{"formula": "Sc3AlO6", "sg": "R3", "xc": "r2SCAN", "cell volume V (hexagonal axes) [Å³]": 323.7, "number of atoms in the cell": 30}
{"formula": "Mg3Zr2", "sg": "R-3m", "xc": "r2SCAN", "conventional cell volume (hexagonal axes) [Å³]": 350.0, "number of atoms in the cell": 15}
{"formula": "Ta2O5", "sg": "Cmmm", "xc": "LDA", "unit cell volume (14 atoms) [Å³]": 187.8}
{"formula": "ZrSi4Ge5", "sg": "R3m", "xc": "LDA", "volume of the unit cell (hexagonal axes) [Å³]": 674.1, "number of atoms in the cell": 30, "volume per atom [Å³]": 22.47}
{"formula": "Na2ZnSi2S6", "sg": "Cc", "xc": "r2SCAN", "volume of the conventional unit cell (44 atoms) [Å³]": 983.0}
{"formula": "Fe3Co2Al8", "sg": "I-43m", "xc": "PBE", "volume of the unit cell [Å³]": 679.6, "number of formula units Z": 4}
{"formula": "Li2HgPuCl8", "sg": "P2/m", "xc": "r²SCAN+U", "unit cell volume (12 atoms) [Å³]": 302.4}
{"formula": "ordered SrZr0.5Ti0.5O3", "sg": "P4/mmm", "xc": "MACE-MPA-0 (machine-learned potential)", "unit cell volume [Å³]": 134.9, "number of atoms in the cell": 10, "volume per atom [Å³]": 13.49}
{"formula": "Ti2PdAu", "sg": "P4/mmm", "xc": "r2SCAN", "unit cell volume [Å³]": 64.60, "number of formula units Z": 1}
{"formula": "NbMoTe4", "sg": "P-6m2", "xc": "rVV10", "unit cell volume (6 atoms) [Å³]": 163.7}
{"formula": "B2NAs", "sg": "P3m1", "xc": "r²SCAN+rVV10", "unit cell volume (12 atoms) [Å³]": 144.0, "volume per atom [Å³]": 12.00}
{"formula": "YAuGe", "sg": "P6_3mc", "xc": "r2SCAN", "conventional cell volume (6 atoms) [Å³]": 125.5, "volume per atom [Å³]": 20.92}
{"formula": "Nb2N3", "sg": "P-3m1", "xc": "PBEsol", "cell volume V [Å³]": 51.33, "number of atoms in the cell": 5}
{"formula": "Nb2TiSiC4", "sg": "P3m1", "xc": "r²SCAN+SOC", "volume of the conventional unit cell [Å³]": 103.4, "number of atoms in the cell": 8}
{"formula": "Cu2FeBr4", "sg": "I-42m", "xc": "PBEsol", "unit cell volume (Z = 2) [Å³]": 339.5}
{"formula": "ScPd4ZnIn2", "sg": "Immm", "xc": "MACE-MPA-0 (machine-learned potential)", "remark": "doubtful: it relaxed to a cell whose proportions differ from the given one's by over 8%", "cell volume V [Å³]": 545.5, "number of atoms in the cell": 32, "volume per atom [Å³]": 17.05}
{"formula": "Ti6CoPt", "sg": "I4/mmm", "xc": "r2SCAN", "volume of the conventional unit cell (16 atoms) [Å³]": 249.2}
{"formula": "galena (PbS)", "sg": "Fm-3m", "xc": "WC", "unit cell volume (Z = 4) [Å³]": 209.2, "volume per atom [Å³]": 26.15}
{"formula": "Li2BeF4", "sg": "R-3", "xc": "r²SCAN+D4", "volume of the unit cell (hexagonal axes, Z = 18) [Å³]": 1338}
{"formula": "SnO2", "sg": "P6_3mc", "xc": "rev-vdW-DF2", "unit cell volume (Z = 2) [Å³]": 79.21}
{"formula": "Ca4Au2Ge", "sg": "R-3m", "xc": "r2SCAN", "volume of the conventional unit cell (hexagonal axes, 21 atoms) [Å³]": 559.1}
{"formula": "ZnSiS3", "sg": "R-3", "xc": "r2SCAN", "volume of the unit cell (hexagonal axes) [Å³]": 556.0, "number of atoms in the cell": 30}
{"formula": "perovskite PbRuO3", "sg": "Pnma", "xc": "r2SCAN", "unit cell volume (20 atoms) [Å³]": 247.6}
{"formula": "Pd3AgSn2Sb6", "sg": "R-3", "xc": "BEEF-vdW", "unit cell volume (hexagonal axes) [Å³]": 906.2, "number of atoms in the cell": 36}